Simulation summary

In$_{4}$MgTe$_{8}$Y$_{3}$ [R-3m, rhombohedral]
functional: r²SCAN+rVV10
ε$_{2}$^inter(3 eV): 15
ε$_{2}$^inter(5 eV): 10

Ge$_{3}$PtY$_{2}$ [Fmmm, orthorhombic]
functional: r2SCAN
real part of the dielectric constant at a wavelength of 633 nm: 5.4
ε″(633 nm): 26

CuPt$_{2}$S$_{4}$ [P2/m, monoclinic]
functional: r²SCAN with spin–orbit coupling
remark: The undoped crystal's own electrons and holes change the coefficient by 10 μV/K or more up to 10¹⁹ per cm³ at 600 K and up to 10²⁰ at 900 K, and the second set's often at heavier doping and lower temperature too. Those values, of which some even have their sign reversed, hang on the gap, and on giving electrons and holes the same relaxation time. r2SCAN usually makes a gap too narrow. HSE06 gives these bands a gap of 0.98 eV
intrinsic σ/τ at 300 K: 0.0024 ×10¹⁸ per Ω m s
intrinsic σ/τ at 600 K: 0.22 ×10¹⁸ per Ω m s
intrinsic σ/τ at 900 K: 1.4 ×10¹⁸ per Ω m s

Ge$_{2}$Mn$_{2}$NbTi [P-62m, hexagonal], double counting: fixed, bands: r2scan, kelvin: 600
functional: r²SCAN+DMFT at 600 K with a fixed double counting, paramagnetic
E$_{g}$ (DMFT, paramagnetic): 0.0 eV
maximum persistent local magnetic moment along one axis in the paramagnetic state (DMFT): 1.29 Bohr magnetons
largest instantaneous local magnetic moment along one axis from DMFT: 2.37 Bohr magnetons

Mg4ZnO5 [C2/m], Zn vacancy, in the growth that favours it most
functional: r²SCAN with HSE06 band edges
remark: further charges may be stable
defect formation energy E^f for a mid-gap Fermi level: 0.65 eV

Mg4Mn4Si3Ge [I4mm], +1.5% uniaxial strain along [110], other dimensions held
functional: rev-vdW-DF2
remark: not the ground state; doubtful: the result may owe much to the strain of another method's geometry
density of states within about 0.4 eV of the Fermi energy: 0.592 states/eV per atom
DOS spin polarization near E$_{F}$: -15.84 %
max. atomic spin moment m$_{s}$: 2.037 Bohr magnetons

O$_{6}$RhSr$_{4}$ [R-3c, rhombohedral], neutral Sr vacancy defect (Vac$_\text{Sr}$), lattice site 6a (0 0 0.25), μ_Sr at the Sr-rich limit
functional: r2SCAN
formation energy: 5.89 eV

KPuS$_{2}$ [R-3m, rhombohedral]
functional: HSE06
calculated smallest direct band-gap energy E$_{g}$,dir: 2.32 eV